DFT results

Within EAM (force field), tetragonal CoPt5Cu4 (#123) is found to have a conventional cell volume (Z = 1) of 128.2 Å³ and a volume per atom of 12.82 Å³.
Within HSE06, In2Al3P4Sb (Cm) is found to have a conventional cell volume of 479.0 Å³ and a number of formula units Z of 2.
Within r2SCAN+rVV10, orthorhombic KNaHg2Cl6 (#26) is found to have a conventional cell volume (20 atoms) of 512.8 Å³.
Within r2SCAN+D3(BJ)-ATM, tetragonal AlGaSe5 (#82) is found to have a conventional cell volume of 342.6 Å³ and a number of formula units Z of 2.
monoclinic cadmium hydroxide (#8) was studied in r2SCAN, where its conventional cell volume equals 199.6 Å³ and its number of formula units Z equals 4.
hexagonal HfTaCr4 (#194) was studied in PBE, where its conventional cell volume (Z = 4) equals 343.9 Å³.
Within r2SCAN, orthorhombic Sc5Pd6Al (#71) is found to have a conventional cell volume (24 atoms) of 413.8 Å³ and a volume per atom of 17.24 Å³.
orthorhombic Y3As2S (#71) was studied in r2SCAN+rVV10, where its conventional cell volume (12 atoms) equals 279.5 Å³.
tetragonal Fe5B2Ga (#140) was studied in PBEsol, where its conventional cell volume (Z = 4) equals 317.7 Å³.
Within PBEsol, MgCdRh8Zn4Ge2 (I4/mmm) is found to have a conventional cell volume of 438.6 Å³ and a number of atoms in the cell of 32.
Within MACE-MPA-0 (machine-learned potential), LaRu (P63/mmc) is found to have a conventional cell volume of 102.8 Å³ and a number of atoms in the cell of 4.
Within r2SCAN+D4, rhombohedral As2Te2S (#166) is found to have a conventional cell volume (hexagonal axes, Z = 3) of 386.7 Å³ and a volume per atom of 25.78 Å³.
Within PET-MAD-S 1.6 (machine-learned potential), LiAsSe2 (Cc) is found to have a conventional cell volume of 364.1 Å³ and a number of atoms in the cell of 16.
Within PBEsol, cubic BaCaRuAlO6 (#216) (remark: not the ground state) is found to have a conventional cell volume of 458.5 Å³ and a number of formula units Z of 4.
Within r2SCAN, hexagonal Ti7B3 (#186) is found to have a conventional cell volume (Z = 2) of 267.6 Å³.
tetragonal BaCo2P2 (#139) was studied in PBEsol, where its conventional cell volume equals 170.7 Å³ and its number of formula units Z equals 2.
monoclinic NaCoFeO3 (#9) was studied in r2SCAN+U, where its conventional cell volume (Z = 4) equals 311.5 Å³.
Within r2SCAN, tetragonal CrPt6Ag (#123) is found to have a conventional cell volume (8 atoms) of 121.6 Å³.
Within r2SCAN, orthorhombic Mg3TiSn2N6 (#26) is found to have a conventional cell volume (Z = 2) of 320.4 Å³.
Within MACE-MPA-0+D3(BJ) (machine-learned potential), InGaSe2 (P-3m1) is found to have a conventional cell volume of 440.9 Å³ and a number of formula units Z of 4.
Within r2SCAN+rVV10, 3R-tungsten diselenide (#160) is found to have a conventional cell volume (hexagonal axes, Z = 3) of 186.4 Å³ and a volume per atom of 20.71 Å³.
Within PBE+U, orthorhombic KV4O10 (#63) is found to have a conventional cell volume of 842.4 Å³ and a number of formula units Z of 4.
rhombohedral Mg2ScSbO6 (#146) was studied in r2SCAN, where its conventional cell volume (hexagonal axes) equals 329.2 Å³, its number of formula units Z equals 3 and its volume per atom equals 10.97 Å³.
monoclinic Ga4As3Sb (#8) was studied in PET-OMat-S (machine-learned potential), where its conventional cell volume equals 405.1 Å³ and its number of atoms in the cell equals 16.
monoclinic MgZnGa4Se6Te2 (#5) was studied in LDA, where its conventional cell volume (28 atoms) equals 711.1 Å³.
Within PBEsol, RuPd3 (Pm-3m) is found to have a conventional cell volume (Z = 1) of 57.08 Å³.
cubic YTiO3 (#221) was studied in LDA, where its conventional cell volume equals 55.06 Å³ and its number of atoms in the cell equals 5.
Within PET-OMATPES (a learned potential that was trained on r2SCAN), at its own relaxed structure and not DFT's, ZnBr2 (I41/acd) is found to have a conventional cell volume (Z = 32) of 2978 Å³.
trigonal Ba3MnRu2O9 (#164) was studied in r2SCAN+U, where its conventional cell volume equals 199.3 Å³ and its number of formula units Z equals 1.
Within MACE-MPA-0 (machine-learned potential), Ge3Si3N8 (Cc) is found to have a conventional cell volume of 654.3 Å³ and a number of formula units Z of 4.
B2 iron monoaluminide was studied in PBEsol, where its conventional cell volume equals 23.05 Å³, its number of atoms in the cell equals 2 and its volume per atom equals 11.53 Å³.
orthorhombic Mn3PtB2 (#38) was studied in r2SCAN, where its conventional cell volume equals 135.4 Å³ and its number of formula units Z equals 2.